Calculated properties

With DFT-r2SCAN, we obtain for rock-salt scandium phosphide [Fm3̄m, no. 225] a unit-cell volume of 150.9 Å³ and a number of formula units Z of 4.
With PBE0, we obtain for ordered CsRb₁.₅K₀.₅TaO₄ [R3, no. 146] a conventional cell volume (hexagonal axes) of 3512 Å³ and a number of atoms in the cell of 144.
Calculations on MgPb₄Te₂S₂Se [C2/m, no. 12] with r2SCAN+rVV10 yield a volume of the conventional unit cell (Z = 2) of 562.2 Å³ and a volume per atom of 28.11 Å³.
With DFT-PBE, we obtain for thallium tellurite [C2/m, no. 12] a volume of the conventional unit cell (24 atoms) of 571.8 Å³ and a volume per atom of 23.83 Å³.
Calculations on thiospinel CuZr₂S₄ with DFT-r2SCAN yield a cell volume V (Z = 8) of 1126 Å³.
With DFT-PBEsol, we obtain for CaCu₂GeSe₄ [I4̄, no. 82] a cell volume of 384.9 Å³, a number of formula units Z of 2 and a volume per atom of 24.06 Å³.
With DFT-r2SCAN, we obtain for intermetallic Ta₅WCo₄ [P4/mmm, no. 123] a cell volume of 146.1 Å³ and a number of atoms in the cell of 10.
With DFT-r2SCAN, we obtain for MgP4 [P41212] a unit-cell volume of 394.0 Å³ and a number of atoms in the cell of 20.
Calculations on cubic boron arsenide with PBE+D3 yield a cell volume V of 109.9 Å³ and a number of atoms in the cell of 8.
Calculations on Ba₂TaO₃(BO₃) [Cmcm, no. 63] with DFT-r2SCAN yield a cell volume of 614.4 Å³ and a number of atoms in the cell of 40.
With DFT-PBE, we obtain for intermetallic PdNi [R3̄m, no. 166] a volume of the conventional unit cell (hexagonal axes, 6 atoms) of 80.21 Å³ and a volume per atom of 13.37 Å³.
With rigid-ion Morse (force field), we obtain for ordered Ba₀.₅Sr₀.₅TiO₃ [Amm2, no. 38] (remark: doubtful) a unit cell volume (20 atoms) of 249.0 Å³.
Calculations on Hf₂Zr₃S₇Se₃ [Cm, no. 8] with SevenNet-0+D3(BJ) (machine-learned potential) yield a unit-cell volume of 669.7 Å³ and a number of formula units Z of 2.
With DFT-r2SCAN, we obtain for Cu₂SiS₃ [Imm2, no. 44] a volume of the conventional unit cell (12 atoms) of 209.0 Å³ and a volume per atom of 17.42 Å³.
With DFT-r2SCAN, we obtain for intermetallic Li₃Pt₂ [R3̄m, no. 166] a unit-cell volume (hexagonal axes) of 216.6 Å³, a number of formula units Z of 3 and a volume per atom of 14.44 Å³.
With WC, we obtain for Pt₂Ge (platinum germanide) [P6₃/mmc, no. 194] a unit cell volume of 92.47 Å³, a number of formula units Z of 2 and a volume per atom of 15.41 Å³.
With PET-MAD-S 1.6 (machine-learned potential), we obtain for CuPt-ordered InGaSb2 [R3m] a volume of the conventional unit cell (hexagonal axes) of 384.0 Å³, a number of formula units Z of 3 and a volume per atom of 32.00 Å³.
Calculations on SnSi₃C₂Ge₂ [P3m1, no. 156] with DFT-PBEsol yield a volume of the unit cell of 125.0 Å³ and a number of formula units Z of 1.
Calculations on intermetallic TaNi₆Cu₅ [P2/m, no. 10] with EAM (force field) yield a unit-cell volume (12 atoms) of 139.2 Å³.
With SevenNet-l3i5 (machine-learned potential), we obtain for wurtzite-derived Zn₃MoN₄ a volume of the conventional unit cell (16 atoms) of 200.5 Å³.
Calculations on Pb₅S₂Se₃ [R3̄m, no. 166] with PET-OMAD-S (machine-learned potential) yield a unit cell volume (hexagonal axes) of 819.6 Å³ and a number of formula units Z of 3.
With r2SCAN+rVV10, we obtain for MgCdSiSe₄ [I4̄, no. 82] a volume of the unit cell (14 atoms) of 357.1 Å³.
With DFT-r2SCAN, we obtain for intermetallic CaAuPb [Pnma, no. 62] a cell volume of 304.0 Å³ and a number of formula units Z of 4.
With DFT-r2SCAN, we obtain for Sc₂Mo₂C₃ (scandium molybdenum carbide) [C2/m, no. 12] a unit-cell volume of 182.8 Å³ and a number of formula units Z of 2.